Calculated properties

compound & symmetry & case & method & electronic heat capacity coefficient γ [mJ/(mol K²)] \\
\hline
ZnCo$_6$Ru & P4/mmm & - & PBEsol+DMFT & 65.584 \\
Ti2Pd5Cu & I4/mmm & - & PBEsol+DMFT & 38.312 \\
GaRuMnNb & F$\bar{4}$3m & -3% biaxial strain in the (001) plane & PBEsol+DMFT & 23.048 \\
NiAgP & P$\bar{6}$m2 & - & PBEsol+DMFT & 6.168 \\
Al$_2$Ru$_3$W & P4/mmm & -1% biaxial strain in the (100) plane & PBEsol+DMFT & 7.554 \\
1T-Nb$_2$CS$_2$ & - & +2.25% shear strain between [1-100] and [0001] & PBEsol+DMFT & 3.480 \\
Co$_3$ZrSc$_2$ & P4/mmm & - & PBEsol+DMFT & 22.374 \\
Ni$_4$Hg$_3$Si & P4/mmm & at 9 GPa & PBEsol+DMFT & 9.920 \\